Computed values

* Sc5CSe2 [Pbam]: DFT-r2SCAN first-neighbor distance r(Sc–C) 2.27 Å, first-neighbor distance r(Sc–Se) 2.77 Å
* Y6Rh2In [Immm]: DFT-r2SCAN nearest-neighbour Rh–Rh distance 2.66 Å, first-neighbor distance r(Y–Rh) 2.73 Å, first-neighbor distance r(Y–In) 3.13 Å
* CaP3 [C2/m]: DFT-r2SCAN nearest-neighbour P–P distance 2.18 Å, first-neighbor distance r(Ca–P) 2.98 Å
* Ag3NbCl2F6 [C2/m]: DFT-r2SCAN first-neighbor distance r(Nb–F) 1.90 Å, first-neighbor distance r(Ag–Cl) 2.46 Å
* Sc3HfBi4 [Cmmm]: r2SCAN+rVV10 first-neighbor distance r(Hf–Bi) 2.97 Å, first-neighbor distance r(Sc–Bi) 2.98 Å
* V2OF4 [C2/c]: r2SCAN+U first-neighbor distance r(V–O) 1.76 Å, first-neighbor distance r(V–F) 1.96 Å
* Bi3InSe6 [P21/m]: r2SCAN+rVV10 first-neighbor distance r(In–Se) 2.70 Å, first-neighbor distance r(Bi–Se) 2.73 Å
* Ag2BiCuF8 [P-1]: DFT-r2SCAN first-neighbor distance r(Cu–F) 1.87 Å, first-neighbor distance r(Ag–F) 2.22 Å, first-neighbor distance r(Bi–F) 2.30 Å
* Ti2Pt3Cu3 [R32]: DFT-r2SCAN first-neighbor distance r(Pt–Cu) 2.47 Å, first-neighbor distance r(Ti–Pt) 2.63 Å
* NaGdTeS [R3m]: r2SCAN+rVV10 first-neighbor distance r(Gd–S) 2.80 Å, first-neighbor distance r(Na–S) 3.00 Å, first-neighbor distance r(Gd–Te) 3.08 Å
* MgVAsO6 [P-31c]: DFT-r2SCAN first-neighbor distance r(As–O) 1.82 Å, first-neighbor distance r(V–O) 1.87 Å, first-neighbor distance r(Mg–O) 2.14 Å
* TaFe2Pd [P4/mmm]: DFT-r2SCAN first-neighbor distance r(Fe–Pd) 2.67 Å, first-neighbor distance r(Ta–Fe) 2.67 Å
* Ba2SrCo2O6 [R-3m]: r2SCAN+U first-neighbor distance r(Co–O) 1.76 Å, first-neighbor distance r(Sr–O) 2.46 Å, first-neighbor distance r(Ba–O) 2.71 Å
* Sr2SF2 [P-3m1]: DFT-r2SCAN first-neighbor distance r(Sr–F) 2.49 Å, first-neighbor distance r(Sr–S) 2.99 Å
* Ga3Al7 [C2/m]: DFT-r2SCAN first-neighbor distance r(Ga–Al) 2.77 Å, nearest-neighbour Al–Al distance 2.81 Å
* MgAgIn [P-62m]: DFT-r2SCAN first-neighbor distance r(Mg–Ag) 2.83 Å, first-neighbor distance r(Ag–In) 2.96 Å
* Rb2SnBr2F4 [I4/mmm]: r2SCAN+rVV10 first-neighbor distance r(Sn–F) 1.99 Å, first-neighbor distance r(Sn–Br) 2.56 Å, first-neighbor distance r(Rb–F) 3.28 Å
* C22H26N4O2S2 [P-1]: r2SCAN+rVV10 first-neighbor distance r(H–N) 1.02 Å, first-neighbor distance r(C–H) 1.08 Å, first-neighbor distance r(C–O) 1.23 Å, first-neighbor distance r(C–N) 1.33 Å, nearest-neighbour C–C distance 1.39 Å, first-neighbor distance r(C–S) 1.68 Å
* LuYCr2O8 [F222]: r2SCAN+U first-neighbor distance r(Cr–O) 1.69 Å, first-neighbor distance r(Lu–O) 2.27 Å, first-neighbor distance r(Y–O) 2.29 Å
* Sc3MgO [Cm]: DFT-r2SCAN first-neighbor distance r(Sc–O) 2.02 Å, nearest-neighbour Mg–Mg distance 3.18 Å
* MoRh2Cu [Pmmn]: DFT-r2SCAN first-neighbor distance r(Mo–Rh) 2.59 Å, first-neighbor distance r(Rh–Cu) 2.63 Å
* cubic Sm2O3: DFT-r2SCAN first-neighbor distance r(Sm–O) 2.32 Å
* CaPb2PtO6 [Cmmm]: DFT-r2SCAN first-neighbor distance r(Pt–O) 1.99 Å, first-neighbor distance r(Pb–O) 2.17 Å, first-neighbor distance r(Ca–O) 2.37 Å
* Sc2BiP [P63/mmc]: DFT-r2SCAN first-neighbor distance r(Sc–P) 2.68 Å, first-neighbor distance r(Sc–Bi) 3.00 Å
* Fr5NbS4Cl2 [Amm2]: r2SCAN+rVV10 first-neighbor distance r(Nb–S) 2.28 Å, first-neighbor distance r(Fr–S) 3.45 Å, first-neighbor distance r(Fr–Cl) 3.50 Å
* Sc3Pt5 [Cmmm]: DFT-r2SCAN first-neighbor distance r(Sc–Pt) 2.69 Å
* Zr6MoIr5 [Cmmm]: DFT-r2SCAN first-neighbor distance r(Zr–Ir) 2.84 Å, first-neighbor distance r(Zr–Mo) 2.85 Å
* BaAlOsO6 [P312]: DFT-r2SCAN first-neighbor distance r(Os–O) 1.88 Å, first-neighbor distance r(Al–O) 1.89 Å, first-neighbor distance r(Ba–O) 2.71 Å
* Zr3Pd [Cmcm]: DFT-r2SCAN first-neighbor distance r(Zr–Pd) 2.75 Å
* CaGeBr4 [C2]: r2SCAN+rVV10 first-neighbor distance r(Ge–Br) 2.64 Å, first-neighbor distance r(Ca–Br) 2.87 Å
* In3NpBr6 [P21/c]: r2SCAN+U first-neighbor distance r(Np–Br) 2.91 Å, first-neighbor distance r(In–Br) 3.21 Å
* K2NaAlBi2 [Ibam]: r2SCAN+rVV10 first-neighbor distance r(Al–Bi) 2.83 Å, first-neighbor distance r(Na–Bi) 3.18 Å, first-neighbor distance r(K–Bi) 3.56 Å